Ta3W6Mo [No. 11]; DFT-r2SCAN; energy of formation: -0.10 eV/atom
ZnAs2 [P-3m1]; LDA+SOC (remark: doubtful: it includes the strain energy of another functional's geometry); energy of formation: 0.09 eV/atom; vs experimental value: ZnAs2 (P21/c): formation enthalpy -10 kcal/mol, or -0.145 eV/atom (298 K)
BaSr5Se2Te4 [C2/m]; DFT-r2SCAN; energy of formation: -2.14 eV/atom
Eu2PtN2 [No. 139]; DFT-r2SCAN; energy of formation: -1.08 eV/atom
Sc2SnO2 [I4/mmm]; DFT-r2SCAN; energy of formation: -2.68 eV/atom
Lu2SbTe [No. 123]; OFR2; energy of formation: -1.21 eV/atom
Zr3ScAg4 [No. 107]; MACE-MPA-0 (machine-learned potential); energy of formation: -0.14 eV/atom
BaCa3Sb2O [No. 107]; rSCAN; energy of formation: -1.86 eV/atom
cubic perovskite TlMnCl3; DFT-HSE06; energy of formation: -1.41 eV/atom
HfSnO3 [R-3]; DFT-r2SCAN; energy of formation: -2.72 eV/atom
TaTi3Si2 [Fmm2]; r2SCAN-L (remark: doubtful: it includes the strain energy of another functional's geometry); energy of formation: -0.64 eV/atom
Au5Pb [F-43m]; r2SCAN+rVV10; energy of formation: 0.08 eV/atom